Calculated properties

We ran GGA-PBEsol on Ba5O4(O2) [Cm, No. 8] and found that its largest coupling of a shear thickness vibration is 19.9 %, its largest transverse coefficient e31,f of a clamped film is 1.90 C/m² and its largest harvesting figure e31,f²/ε is 9.3 GPa.